VCrW6 (space group Pmmm), 1 + 1 superlattice; r2SCAN; mean bond length at the Cr site for 8-fold coordination: 2.679 angstrom